First-principles data

r2SCAN gives Hf3Zr2SnSb3 [Cmcm] a volume of the unit cell (36 atoms) of 787.0 Å³.
r2SCAN+rVV10 predicts that NiC6I2 [R-3m] has a cell volume V (hexagonal axes) of 467.1 Å³, a number of formula units Z of 3 and a volume per atom of 17.30 Å³.
r2SCAN+rVV10 gives Li2Ca5Hf10N16 [R-3m] a cell volume V (hexagonal axes) of 1192 Å³ and a number of formula units Z of 3.
PBEsol predicts that L12 FeNi$_3$ [Pm-3m, #221] has a unit cell volume (Z = 1) of 42.44 Å³.